{"compound": "Bi2Sb2Se3Te3", "space_group": "C2/m, No. 12", "method": "r2SCAN+D4", "unit cell volume [Å³]": 623.1, "number of atoms in the cell": 20, "volume per atom [Å³]": 31.16}
{"compound": "Si5Ge3Sn2", "space_group": "R3m", "method": "PET-OMat-S (machine-learned potential)", "unit cell volume (hexagonal axes) [Å³]": 727.8, "number of atoms in the cell": 30}
{"compound": "CuZnO2", "space_group": "Pna21, No. 33", "method": "r2SCAN+U", "unit cell volume [Å³]": 181.9, "number of atoms in the cell": 16}
{"compound": "NaI2", "space_group": "C2/m", "method": "vdW-DF2", "unit cell volume [Å³]": 497.8, "number of atoms in the cell": 12}